Simulation summary

At the r²SCAN level, LaTaGe3 (space group P63/mmc) shows a per-atom electron population of the occupied Ge(4s) states of 1.3, a mean energy of the filled germanium 4s states measured from the Fermi level of -9.11 eV, a per-atom electron population of the occupied Ge(4p) states of 2.7 and a mean energy of the filled germanium 4p states measured from the Fermi level of -3.33 eV. According to HSE06+D3, AlSiS3 (space group R-3) has a theoretical smallest direct gap of 3.35 eV, a density ρ of 2.75 g cm⁻³ and an energy relative to competing phases of 27 meV atom⁻¹. At the r2SCAN+rVV10 level, Br4 Hg1 In2 Sn1 (space group C2/m) shows an energy above the convex hull of 31 meV atom⁻¹, a cohesive energy (E_coh) of 2.59 eV per atom, a density ρ of 5.78 g cm⁻³ and an E_form (SOC) of -0.643 eV per atom. At the r2SCAN+U level, Nb1 Ni1 O6 Rh1 (space group P4_2nm) shows an electron DOS mass mde of 9.2 m0, an effective conduction band density of states (300 K) of 7e+20 cm^-3, an energy of the next same-spin conduction band above the lowest conduction band of 0.00 eV, a mh* of 3.7 m0, a valence band DOS mass of 8.1 m0 and a VB effective density of states at 300 K of 5.8e+20 cm^-3.